monoclinic K2Ru(NO)(NO2)2Cl3 (P21/m) | r2SCAN | enthalpy of formation: -1.0 eV atom⁻¹
tetragonal La4Pt2Au (I41/amd) | r2SCAN | enthalpy of formation: -0.9 eV atom⁻¹
tetragonal Ga7NP6 (I-4m2) | PET-OMAD-S (machine-learned potential) | enthalpy of formation: -0.3 eV atom⁻¹
monoclinic Tb2DyYN4 (P2/m) | r2SCAN | enthalpy of formation: -2.0 eV atom⁻¹
SrRh2SiGe (P4/nmm) | MS1 (remark: doubtful: it includes the strain energy of another functional's geometry) | enthalpy of formation: -0.7 eV atom⁻¹
monoclinic PbGe2Br6 (C2/m) | r2SCAN | enthalpy of formation: -0.8 eV atom⁻¹
monoclinic Sr2CuAuO4 (C2/m) | MS-PBEl | enthalpy of formation: -1.5 eV atom⁻¹
orthorhombic La2Co2NiPt (Pmna), 2 + 2 superlattice | r2SCAN (remark: doubtful: it includes the strain energy of another functional's geometry) | enthalpy of formation: -0.3 eV atom⁻¹